Simulation summary

- (10-11) trigonal Bi2CaSr2 surface [P-3m1], Sr termination above Bi: r²SCAN+rVV10 mean in-plane tensile surface stress 0.8 N/m
- (0 1 0) triclinic C8H9CoNO6 surface [P-1], H termination above H, O and H: r²SCAN+rVV10 mean in-plane tensile surface stress 0.2 N/m
- (0 0 1) monoclinic O6Sr2TaZr surface [C2/m], half a layer of Zr termination above O: r2SCAN mean in-plane tensile surface stress 0.4 N/m
- EuPd2P2 [I4/mmm], (101) surface, ending in half a plane of Eu over Pd: r2SCAN mean in-plane tensile surface stress 1.0 N/m
- Nb2PtGa3 [P63/mmc], (0001) surface, ending in half a plane of Ga over Nb: r2SCAN mean in-plane tensile surface stress 2.8 N/m
- BaUTiO6 [P21/c], (100) surface, ending in Ba over O: r2SCAN mean in-plane tensile surface stress -1.0 N/m
- (1 0 0) tetragonal La5SnZn2 surface [I4/mcm], 2 La termination above Zn: r2SCAN mean in-plane tensile surface stress 0.6 N/m
- (1 1 1) Heusler AlCo2Ti surface [Fm-3m], half a layer of Ti termination above Co: r2SCAN mean in-plane tensile surface stress 1.8 N/m
- (1 1 0) tetragonal MoNb4Sb4 surface [I4/m], Sb termination above Nb: r2SCAN mean in-plane tensile surface stress -0.2 N/m
- (1 1 0) L12 trititanium aluminide surface [Pm-3m], half a layer of TiAl termination above 2 Ti: r2SCAN mean in-plane tensile surface stress 1.7 N/m
- FeNi2 [C2/m], (310) surface, ending in FeNi2 over FeNi2: r2SCAN mean in-plane tensile surface stress 2.3 N/m
- (0 0 1) orthorhombic Ag4Bi2O5 surface [Pnna], Bi2O2 termination above Ag (out of AgO), O (out of AgO) and 2 O: r2SCAN mean in-plane tensile surface stress 0.3 N/m